Simulation summary

Y2CuSi (Amm2) was studied in r2SCAN meta-GGA, where its elastic stiffness C44 equals 46.4 GPa, its elastic stiffness C55 equals 57.7 GPa and its elastic stiffness C66 equals 64.9 GPa.
Within r2SCAN meta-GGA, Ba3Ca4Ag4 (Immm) is found to have an elastic stiffness C44 of 7.0 GPa, an elastic stiffness C55 of 9.8 GPa and an elastic stiffness C66 of 13.9 GPa.
NbMn6Ge6 (P6/mmm) was studied in r2SCAN meta-GGA, where its elastic stiffness C11 equals 312 GPa, its elastic stiffness C12 equals 78.7 GPa, its elastic stiffness C13 equals 65.6 GPa, its elastic stiffness C33 equals 301 GPa and its elastic stiffness C44 equals 88.6 GPa.
Within r2SCAN meta-GGA, Nb6WMn (I4/mmm) is found to have an elastic stiffness C11 of 233 GPa, an elastic stiffness C12 of 139 GPa, an elastic stiffness C13 of 122 GPa, an elastic stiffness C33 of 282 GPa, an elastic stiffness C44 of 43.4 GPa and an elastic stiffness C66 of 61.8 GPa.
Within r2SCAN meta-GGA, Mg3MnRh4 (Pmmm) is found to have an elastic stiffness C11 of 206 GPa, an elastic stiffness C12 of 104 GPa, an elastic stiffness C13 of 104 GPa, an elastic stiffness C22 of 247 GPa, an elastic stiffness C23 of 68.5 GPa and an elastic stiffness C33 of 242 GPa.
Within r2SCAN meta-GGA, Ti5VC6 (C2/m) is found to have an elastic stiffness C46 of 6.1 GPa.
Within r2SCAN meta-GGA, barite-type CsClO4 is found to have an elastic stiffness C11 of 24.9 GPa, an elastic stiffness C12 of 16.7 GPa, an elastic stiffness C13 of 8.2 GPa, an elastic stiffness C22 of 20.8 GPa, an elastic stiffness C23 of 9.1 GPa and an elastic stiffness C33 of 24.3 GPa.
Cu3In2GaSe6 (C2) was studied in r2SCAN meta-GGA, where its elastic stiffness C46 equals 0.0 GPa.
Within r2SCAN+rVV10, Ba2GaAsO (P2_1/m) is found to have an elastic stiffness C44 of 37.9 GPa, an elastic stiffness C55 of 8.5 GPa, an elastic stiffness C66 of 25.3 GPa, an elastic stiffness C15 of 2.4 GPa, an elastic stiffness C25 of 3.9 GPa and an elastic stiffness C35 of 15.7 GPa.
Within r2SCAN meta-GGA, LiSrPO4 (P6_1) is found to have an elastic stiffness C11 of 122 GPa, an elastic stiffness C12 of 50.9 GPa, an elastic stiffness C13 of 47.7 GPa, an elastic stiffness C33 of 137 GPa and an elastic stiffness C44 of 51.8 GPa.
Within r2SCAN+U, Ni2CoSbO6 (P1) is found to have an elastic stiffness C24 of 4.2 GPa, an elastic stiffness C25 of -7.8 GPa, an elastic stiffness C26 of -3.4 GPa, an elastic stiffness C34 of 1.5 GPa, an elastic stiffness C35 of -2.9 GPa and an elastic stiffness C36 of -1.5 GPa.
Within r2SCAN meta-GGA, Ca3Ir2Ge4 (C2/m) is found to have an elastic stiffness C44 of 33.8 GPa, an elastic stiffness C55 of 44.9 GPa, an elastic stiffness C66 of 52.9 GPa, an elastic stiffness C15 of 10.0 GPa, an elastic stiffness C25 of -9.3 GPa and an elastic stiffness C35 of -22.1 GPa.
CeRu3Si2 (P6/mmm) was studied in r2SCAN meta-GGA, where its elastic stiffness C11 equals 296 GPa, its elastic stiffness C12 equals 61.9 GPa, its elastic stiffness C13 equals 187 GPa, its elastic stiffness C33 equals 231 GPa and its elastic stiffness C44 equals 116 GPa.
LaZn3Si2 (C2/m) was studied in r2SCAN meta-GGA, where its elastic stiffness C46 equals -11.9 GPa.
Within r2SCAN+rVV10 and r2SCAN, TbAgTe2 (P-42_1m) is found to have an elastic stiffness C11 of 69.8 GPa, an elastic stiffness C12 of 33.6 GPa, an elastic stiffness C13 of 38.7 GPa, an elastic stiffness C33 of 64.5 GPa, an elastic stiffness C44 of 27.5 GPa and an elastic stiffness C66 of 39.2 GPa.
TaVCSe2 (P3m1) was studied in r2SCAN+rVV10, where its elastic stiffness C11 equals 252 GPa, its elastic stiffness C12 equals 46.6 GPa, its elastic stiffness C13 equals 17.7 GPa, its elastic stiffness C33 equals 67.4 GPa and its elastic stiffness C44 equals 19.5 GPa.
V2Rh5Pt (Amm2) was studied in r2SCAN meta-GGA, where its elastic stiffness C44 equals 151 GPa, its elastic stiffness C55 equals 106 GPa and its elastic stiffness C66 equals 104 GPa.
Within r2SCAN meta-GGA, LaCu6Al6 (Immm) is found to have an elastic stiffness C11 of 219 GPa, an elastic stiffness C12 of 57.1 GPa, an elastic stiffness C13 of 66.2 GPa, an elastic stiffness C22 of 261 GPa, an elastic stiffness C23 of 34.8 GPa and an elastic stiffness C33 of 245 GPa.
Within r2SCAN+rVV10, Sb3AsSe6 (P2_1/m) (remark: elastically unstable) is found to have an elastic stiffness C11 of 38.0 GPa, an elastic stiffness C12 of 17.3 GPa, an elastic stiffness C13 of 17.7 GPa, an elastic stiffness C22 of 77.8 GPa, an elastic stiffness C23 of 14.1 GPa and an elastic stiffness C33 of 27.8 GPa.
Within r2SCAN+rVV10 and r2SCAN, Sr2ZnAs2 (Cmc21) is found to have an elastic stiffness C44 of 25.1 GPa, an elastic stiffness C55 of 38.4 GPa and an elastic stiffness C66 of 39.0 GPa.
Within r2SCAN meta-GGA, PdCu3Au (C2/c) is found to have an elastic stiffness C44 of 57.8 GPa, an elastic stiffness C55 of 33.3 GPa, an elastic stiffness C66 of 67.5 GPa, an elastic stiffness C15 of 27.3 GPa, an elastic stiffness C25 of -21.2 GPa and an elastic stiffness C35 of 4.2 GPa.
Y2RuAg2 (I4/mmm) was studied in r2SCAN meta-GGA, where its elastic stiffness C11 equals 162 GPa, its elastic stiffness C12 equals 62.3 GPa, its elastic stiffness C13 equals 72.1 GPa, its elastic stiffness C33 equals 125 GPa, its elastic stiffness C44 equals 41.9 GPa and its elastic stiffness C66 equals 46.1 GPa.
Within r2SCAN meta-GGA, Sr3Be2O5 (P2_1/c) is found to have an elastic stiffness C44 of 73.8 GPa, an elastic stiffness C55 of 54.0 GPa, an elastic stiffness C66 of 49.8 GPa, an elastic stiffness C15 of 32.6 GPa, an elastic stiffness C25 of 15.4 GPa and an elastic stiffness C35 of 43.3 GPa.
ZrTi2NiPd3As4 (Pm) was studied in r2SCAN meta-GGA, where its elastic stiffness C11 equals 182 GPa, its elastic stiffness C12 equals 106 GPa, its elastic stiffness C13 equals 94.5 GPa, its elastic stiffness C22 equals 208 GPa, its elastic stiffness C23 equals 115 GPa and its elastic stiffness C33 equals 246 GPa.
Within r2SCAN meta-GGA, Ag2GaBO4 (I-4) is found to have an elastic stiffness C16 of -2.2 GPa.
Within r2SCAN meta-GGA, LiTlF4 (I4_1/a) is found to have an elastic stiffness C16 of 9.5 GPa.
Zr2Ru3Si4 (C2/c) was studied in r2SCAN meta-GGA, where its elastic stiffness C11 equals 357 GPa, its elastic stiffness C12 equals 117 GPa, its elastic stiffness C13 equals 132 GPa, its elastic stiffness C22 equals 357 GPa, its elastic stiffness C23 equals 135 GPa and its elastic stiffness C33 equals 388 GPa.
Within r2SCAN meta-GGA, V5RhPt4 (P4/mmm) is found to have an elastic stiffness C11 of 461 GPa, an elastic stiffness C12 of 44.1 GPa, an elastic stiffness C13 of 150 GPa, an elastic stiffness C33 of 407 GPa, an elastic stiffness C44 of 151 GPa and an elastic stiffness C66 of 63.5 GPa.
Nb4C2SbAs (P-6m2) was studied in r2SCAN meta-GGA, where its elastic stiffness C11 equals 309 GPa, its elastic stiffness C12 equals 112 GPa, its elastic stiffness C13 equals 152 GPa, its elastic stiffness C33 equals 322 GPa and its elastic stiffness C44 equals 129 GPa.
Within r2SCAN meta-GGA, SrPd4Au2 (I4/mmm) is found to have an elastic stiffness C11 of 164 GPa, an elastic stiffness C12 of 115 GPa, an elastic stiffness C13 of 86.3 GPa, an elastic stiffness C33 of 214 GPa, an elastic stiffness C44 of 32.5 GPa and an elastic stiffness C66 of 49.8 GPa.
Within r2SCAN meta-GGA, Ni8BP2 (C2/m) is found to have an elastic stiffness C11 of 291 GPa, an elastic stiffness C12 of 174 GPa, an elastic stiffness C13 of 174 GPa, an elastic stiffness C22 of 344 GPa, an elastic stiffness C23 of 220 GPa and an elastic stiffness C33 of 266 GPa.
Within r2SCAN meta-GGA, Ba2Ti6O11N2 (Cm) is found to have an elastic stiffness C46 of 9.8 GPa.